DFT results

## tetragonal bismuth oxybromide, sheet, 3 layers thick
PET-MAD-S 1.6+D3(BJ) (machine-learned potential) results
cleavage energy: 0.35 J/m²

## HgTeCl in P-1, #2, sheet, layer number N = 1
PET-OMAD-S+D3(BJ) (machine-learned potential) results
cleavage energy: 0.60 J/m²

## indium(III) telluride in P1, #1, sheet, layer number N = 1
r2SCAN+D3(BJ) results
remark: doubtful
cleavage energy: 0.26 J/m²

## SnReS<sub>4</sub> in Pmma, #51, sheet, 2 layers thick
rev-vdW-DF2 results
cleavage energy: 0.88 J/m²

## ordered InSbSe<sub>1.5</sub>Te<sub>1.5</sub> in C2/m, #12, sheet, layer number N = 1
r2SCAN+D3(BJ) results
remark: doubtful: the cells may differ in a second way, such as a distortion that only some of them made, so their differences needn't come from the stated change
cleavage energy: 0.31 J/m²

## ScSe2 in P-1, sheet, 3 layers
rVV10 results
cleavage energy: 0.46 J/m²

## CoTeI in C2/m, #12, sheet, 2 layers thick
LDA+U results
cleavage energy: 0.15 J/m²

## chromium selenide bromide in P3m1, #156, sheet, 2 layers thick
r2SCAN+rVV10 results
cleavage energy: 0.31 J/m²